Computed values

Sr4Al6MoO16 [I-4m2] by r2SCAN meta-GGA (remark: signs depend on the cell's orientation) => SHG tensor component d31 0.69 pm/V
Sc₃Au₄Sn₄ [Immm] by r2SCAN meta-GGA => mean Bader charge on scandium atoms 1.57 e, mean Bader charge on gold atoms -1.01 e, mean Bader charge on tin atoms -0.17 e
Pr₂O₂S [P3̄m1] by r2SCAN meta-GGA => highest spin moment of any atom 1.848 μB
SrAg2SiTe4 [I222] by r2SCAN+rVV10 => bulk modulus B 34 GPa